DFT results

| Formula | Symmetry | Theory | Calculated band-gap energy [eV] |
|---|---|---|---|
| orthorhombic SbSc5Se4 | Immm | PBEsol | 0.0 |
| rhombohedral platinum indium telluride (Pt3In2Te2) | R-3m | HSE06 | 0.0 |